Computed values

At the HSE06 level, Rb2BiCl5O20 (P-1) shows a computed minimum direct energy gap of 6.08 eV, a computed band gap including spin-orbit coupling of 4.86 eV and a computed min. direct gap (incl. SOC) of 4.86 eV.
At the HSE06 level, ZnK3Rb3F8 (R-3m) shows a computed minimum direct energy gap of 6.54 eV and a computed band gap including spin-orbit coupling of 6.48 eV.
According to HSE06, LuAl3SiC4 (P3m1) has a computed minimum direct energy gap of 2.41 eV, a computed band gap including spin-orbit coupling of 1.34 eV, a theoretical density of 5.24 g/cm³ and a decomposition energy ΔE_d (compound minus competing phases) of 77 meV atom⁻¹.
According to HSE06, In2SiO5 (Pnnm) has a computed minimum direct energy gap of 4.03 eV, a computed band gap including spin-orbit coupling of 3.88 eV, a theoretical density of 4.90 g/cm³ and a decomposition energy ΔE_d (compound minus competing phases) of 52 meV atom⁻¹.
At the GW (G0W0@HSE06) level, WVO4 (P-1) shows a computed minimum direct energy gap of 1.61 eV, a Z factor at the valence band edge of 0.76 and a Z factor at the conduction band edge of 0.77.
At the HSE06 level, CsTi2Cl7 (P2/c) shows a computed minimum direct energy gap of 2.87 eV.
According to HSE06, ordered ZnSe0.2S0.8 (I-4) has a computed minimum direct energy gap of 3.15 eV and a computed band gap including spin-orbit coupling of 3.10 eV.
At the HSE06 level, C12H20N2O2 (P-1) shows a computed minimum direct energy gap of 3.02 eV and a computed band gap including spin-orbit coupling of 2.99 eV.